First-principles data

Compound  Space group  Case  Method  Remark  Result  measured
Tl2TeAt4  I4/mmm  -  r²SCAN+rVV10  -  calculated bandgap 0.9 eV  -
Bi2MnF12  P1  -  r²SCAN+U shifted to the HSE06 gap  -  long-wavelength refractive index 1.80; ε_inf 3.24; index of refraction at 589 nm 1.88; long-wavelength birefringence 0.072; optical anisotropy Δn (589 nm) 0.108; Abbe number 9.5  -
BaCa2Ir  Cmcm  -  r²SCAN+rVV10  -  reflectance at a wavelength of 450 nm 44 %; reflectance at a wavelength of 550 nm 49 %; reflectance at a wavelength of 633 nm 50 %; reflectance at a wavelength of 650 nm 50 %  -
B20 NiSi  P213  -  PET-OMAD-S (machine-learned potential)  -  minimum optical phonon frequency ω_min at the Γ point (imaginary modes negative) 118.2 1/cm  -
PbTiO2  P2/m  -  r²SCAN+U+rVV10  -  magnetization M 0.0 Bohr magnetons per atom  -
MgScPt4Si2  Amm2  -  DFT (r2SCAN)  -  cell length a 7.003 Å; b 3.547 Å; cell length c 10.11 Å  -
Ti3NbCu2  P4mm  -  DFT (r2SCAN)  -  magnetization M 0.0 Bohr magnetons per atom  -
IrHgIn3  Pm-3m  -  DFT (r2SCAN)  -  N(EF) including spin-orbit coupling 0.23 per eV per atom  -
rocksalt LaBi  -  -  r²SCAN+rVV10  -  calculated band-gap energy (incl. SOC) 0.00 eV  band gap = 0 eV (NaCl type, a metal, no gap)
Zn3TeSe2  Cc  -  AMSET without the carriers' screening of phonons (r²SCAN's bands fitted to HSE06's, with spin-orbit coupling)  -  μh (AMSET, 600 K) 20 cm²/Vs; maximum p-type power factor at 600 K from AMSET 10.5 μW/(cm K²); AMSET thermopower at 600 K for 10¹⁹ cm⁻³ hole doping 384 uV/K; maximum p-type thermoelectric figure of merit at 600 K (assumed κL) 0.44; AMSET-calculated p-type mobility at 600 K along the axis with the second-highest mobility 16 cm²/Vs; inverse hole lifetime due to polar phonons in the impurity-free crystal at 600 K 126.5 per ps  -
Ca2FeWO6  P-1  -  r²SCAN+U  -  3d orbital population per Fe atom (occupied states) 6.1; centroid of the occupied Fe 3d PDOS (E_VBM = 0) -3.52 eV; 5d orbital population per W atom (occupied states) 3.0; centroid of the occupied W 5d PDOS (E_VBM = 0) -6.16 eV; 2p orbital population per O atom (occupied states) 5.1; centroid of the occupied O 2p PDOS (E_VBM = 0) -4.19 eV  -
RuSi4P4  P1  -  DFT (r2SCAN)  without LO-TO splitting  highest optical phonon frequency at Γ 523 1/cm  -
Ba2La2Se5(001) slab  Cmce  a half-occupied layer of Ba2Se termination above LaSe2  r²SCAN+rVV10  -  mean tensile surface stress (τ11 + τ22)/2 0.6 N/m  -
Y3MgRh3Zn2  Amm2  -  DFT (r2SCAN)  -  temperature coefficient of resistivity at 300 K 0.35 % per K; resistivity ρ at T = 77 K 6.9 μΩ·cm; lowest 8 nm nanowire resistivity among the three axes at 300 K 44 μΩ·cm; current-weighted electron mean free path at 300 K 5.8 nm; Drude relaxation time at 300 K 10 fs; κe (Wiedemann–Franz, 300 K) 21 W/(m K)  -
Li5NI2  Immm  -  DFT (r2SCAN)  -  incompressibility 24 GPa  -
EuGe2-type CaSi2  P-3m1  -  DFT (r2SCAN)  -  daylight transmittance of a 10 nm film 26 %; hyperbolic bandwidth 0.04 eV; mean imaginary dielectric constant ε₂ due to interband transitions at wavelengths of 800 to 2500 nm 3.0  -